DFT results

Li3As (P63/mmc)
functional: r2SCAN with spin–orbit coupling
remark: The undoped crystal's own electrons and holes change the coefficient by 10 μV/K or more up to 10¹⁸ per cm³ at 900 K, and the second set's often at heavier doping and lower temperature too. Those values hang on the gap, and on giving electrons and holes the same relaxation time. r2SCAN usually makes a gap too narrow. HSE06 gives these bands a gap of 1.08 eV
undoped Seebeck coefficient (a, 600 K): -251 μV/K
undoped Seebeck coefficient (a, 900 K): -171 μV/K
undoped Seebeck coefficient (c, 600 K): -768 μV/K
undoped Seebeck coefficient (c, 900 K): -549 μV/K

ordered W₀.₅Mo₀.₅Se₂ (No. 187)
functional: HSE06 with spin–orbit coupling
undoped Seebeck coefficient (600 K): -75 μV/K
undoped Seebeck coefficient (900 K): -33 μV/K

LaAsP4 (P21/m)
functional: r2SCAN with spin–orbit coupling
remark: The undoped crystal's own electrons and holes change the coefficient by 10 μV/K or more up to 10¹⁸ per cm³ at 300 K, up to 10¹⁹ at 600 K and up to 10²⁰ at 900 K, and the second set's often at heavier doping and lower temperature too. Those values, of which some even have their sign reversed, hang on the gap, and on giving electrons and holes the same relaxation time. r2SCAN usually makes a gap too narrow. HSE06 gives these bands a gap of 0.63 eV
undoped Seebeck coefficient (600 K): -100 μV/K
undoped Seebeck coefficient (900 K): -89 μV/K

PtSnS (Pca21)
functional: r2SCAN with spin–orbit coupling
remark: The undoped crystal's own electrons and holes change the coefficient by 10 μV/K or more up to 10¹⁹ per cm³ at 900 K, and the second set's often at heavier doping and lower temperature too. Those values hang on the gap, and on giving electrons and holes the same relaxation time. r2SCAN usually makes a gap too narrow. HSE06 gives these bands a gap of 1.03 eV
undoped Seebeck coefficient (600 K): -245 μV/K
undoped Seebeck coefficient (900 K): -154 μV/K